Computed values

* BaSi6ON8 in Imm2, carbon substitutional on oxygen: r2SCAN with HSE06 band edges number of unpaired electrons in the +2 charge state 0.00, number of unpaired electrons in the +1 charge state 1, number of unpaired electrons in the 0 charge state 0.00, number of unpaired electrons in the -1 charge state 1, number of unpaired electrons in the -2 charge state 0.00
* fluoborite (Mg3(BO3)F3), vacancy on the oxygen sublattice: r2SCAN with HSE06 band edges (remark: further charges may be stable) number of unpaired electrons in the +2 charge state 0.00, number of unpaired electrons in the +1 charge state 1, number of unpaired electrons in the 0 charge state 0.00, number of unpaired electrons in the -1 charge state 1, number of unpaired electrons in the -2 charge state 0.00
* high-temperature La2WO6, zirconium substitutional on lanthanum, position 2a, x/a = 0, y/b = 0.04, z/c = 0: r2SCAN with HSE06 band edges (remark: further charges may be stable) number of unpaired electrons in the +1 charge state 0.00, number of unpaired electrons in the 0 charge state 1
* AlGeO3 in P-31m, vacancy on the germanium sublattice: r2SCAN with HSE06 band edges number of unpaired electrons in the +1 charge state 1, number of unpaired electrons in the -2 charge state 0.00, number of unpaired electrons in the -3 charge state 1
* Cu2ZnSiTe2S2 in C2, vanadium substitutional on zinc: r2SCAN with HSE06 band edges number of unpaired electrons in the +1 charge state 2, number of unpaired electrons in the 0 charge state 3
* Ba3Ca2Si2N6 in C2/c, vacancy on the calcium sublattice: r2SCAN with HSE06 band edges number of unpaired electrons in the -1 charge state 1, number of unpaired electrons in the -2 charge state 0.00
* Cu2Al2Te3S in C2, silicon substitutional on aluminum: r2SCAN+rVV10 with HSE06 band edges number of unpaired electrons in the +1 charge state 0.00, number of unpaired electrons in the 0 charge state 1, number of unpaired electrons in the -1 charge state 0.00
* Zn2AlO2N in Cmc21, vacancy on the aluminum sublattice: r2SCAN with HSE06 band edges (remark: further charges may be stable) number of unpaired electrons in the +1 charge state 0.00, number of unpaired electrons in the -1 charge state 2, number of unpaired electrons in the -2 charge state 1
* BaB2Se4 in Cc, native barium interstitial: r2SCAN+rVV10 with HSE06 band edges (remark: further charges may be stable) number of unpaired electrons in the +2 charge state 0.00, number of unpaired electrons in the +1 charge state 1
* α-zirconium diiodide, vacancy on the iodine sublattice, Wyck. 2e, frac. coords [0.1, 0.25, 0.11]: r2SCAN+rVV10 with HSE06 band edges number of unpaired electrons in the 0 charge state 1
* monoclinic zirconium dioxide, aluminum at an interstitial site: r2SCAN with HSE06 band edges (remark: further charges may be stable) number of unpaired electrons in the +3 charge state 0.00, number of unpaired electrons in the +2 charge state 1, number of unpaired electrons in the +1 charge state 0.00
* HgP2 in Pna21, vacancy on the mercury sublattice: r2SCAN with HSE06 band edges (remark: further charges may be stable) number of unpaired electrons in the 0 charge state 0.00, number of unpaired electrons in the -1 charge state 1, number of unpaired electrons in the -2 charge state 0.00